Calculated properties

According to r²SCAN shifted to the HSE06 gap, ScInIrO₆ (#163) has a refractive index perpendicular to the c axis at 589 nm of 3.36 and a nc(589 nm) of 4.19.

At the r²SCAN shifted to the HSE06 gap level, La₂As₄O₉ (#2) shows a n at 589 nm along the indicatrix axis 20° from the crystallographic c axis of 1.93, a refractive index (589 nm, nearly ⊥ bc plane) of 1.97 and a refractive index at 589 nm in a direction 16° from the b axis of 2.00.

According to r²SCAN shifted to the HSE06 gap, RbNaMoO₄ (#11) has a refractive index along the b axis at 589 nm of 1.72, a n at 589 nm along the indicatrix axis 5° from the crystallographic c axis of 1.74 and a refractive index (589 nm, nearly ⊥ bc plane) of 1.77.

At the r²SCAN shifted to the HSE06 gap+SOC level, BiAuSeS (R3m) shows a refractive index perpendicular to the c axis at 589 nm of 4.08 and a nc(589 nm) of 4.43.

According to r²SCAN+rVV10 shifted to the HSE06 gap, SrYAuTe₃ (#62) has a refractive index n along [100] at λ = 589 nm of 3.60, a refractive index along the b axis at 589 nm of 3.41 and a nc(589 nm) of 3.58.

At the r²SCAN+rVV10 shifted to the HSE06 gap level, C₆H₄CuN₄O₂ (#19) shows a refractive index n along [100] at λ = 589 nm of 1.82, a refractive index along the b axis at 589 nm of 1.66 and a nc(589 nm) of 2.18.

At the r²SCAN shifted to the HSE06 gap level, Sr3B2S6 (C2/m) shows a 589 nm refractive index along an indicatrix axis inclined at 27° to a of 2.02, a n at 589 nm along the indicatrix axis 17° from the crystallographic c axis of 2.29 and a refractive index along the b axis at 589 nm of 2.32.

At the r²SCAN+rVV10 shifted to the HSE06 gap level, KTl₃U₂Te₆ (#12) shows a refractive index along the b axis at 589 nm of 2.19, a n at 589 nm along the indicatrix axis 9° from the crystallographic c axis of 3.19 and a refractive index (589 nm, nearly ⊥ bc plane) of 3.65.

According to r²SCAN+rVV10 shifted to the HSE06 gap, C38H34N6 (P-1) has a 589 nm refractive index along an indicatrix axis inclined at 24° to a of 1.75, a refractive index at 589 nm in a direction 23° from the b axis of 2.09 and a n at 589 nm along the indicatrix axis 39° from the crystallographic c axis of 4.75.

At the r²SCAN+rVV10 shifted to the HSE06 gap level, KCrP₂Se₇ (#5) shows a refractive index n for 589 nm light polarised almost normal to the a–b plane of 2.67, a refractive index along the b axis at 589 nm of 2.92 and a 589 nm refractive index along an indicatrix axis inclined at 4° to a of 3.04.

According to r²SCAN+rVV10 shifted to the HSE06 gap, C₈H₂₄Br₂N₄ (#14) has a 589 nm refractive index along an indicatrix axis inclined at 10° to a of 1.65, a refractive index n for 589 nm light polarised almost normal to the a–b plane of 1.66 and a refractive index along the b axis at 589 nm of 1.66.

According to r²SCAN shifted to the HSE06 gap+SOC, AcBiOSe₂ (#129) has a refractive index perpendicular to the c axis at 589 nm of 3.07 and a nc(589 nm) of 3.12.